Calculated properties

formula	symmetry	method	result
GaCaBa₂	No. 63	r2SCAN	cell volume V 701.6 Å³; number of formula units Z 4
InP₃O₉	No. 9	r2SCAN	unit cell volume 692.1 Å³; number of formula units Z 4
Ga₁₅In₂Co₅Y₆	No. 12	PBE	volume of the unit cell (56 atoms) 1005 Å³
Zn₆Ni₃Sr	No. 160	r2SCAN	cell volume V (hexagonal axes) 458.4 Å³; number of atoms in the cell 30
InTlLi₂Cl₆	No. 148	r2SCAN+rVV10	unit cell volume (hexagonal axes, Z = 3) 792.0 Å³
SnPb2O4	P1	r2SCAN+rVV10	volume of the unit cell (14 atoms) 246.3 Å³
GaAlBP3	Imm2	PET-MAD-S 1.6 (machine-learned potential)	unit cell volume (Z = 2) 206.9 Å³; volume per atom 17.25 Å³
BiNaS₂	No. 166	PBEsol	cell volume V (hexagonal axes) 281.2 Å³; number of formula units Z 3
TiGe₅₃	No. 216	r2SCANh	conventional cell volume 4918 Å³; number of formula units Z 4
C2H4Sb4	Cc	r2SCAN+D3(BJ)	volume of the conventional unit cell (40 atoms) 798.3 Å³
Sc2TiNiCu2Al3	Amm2	r2SCAN	unit cell volume (18 atoms) 280.1 Å³; volume per atom 15.56 Å³
SnGaAgO₂	No. 2	r2SCAN+rVV10	cell volume V (Z = 12) 880.2 Å³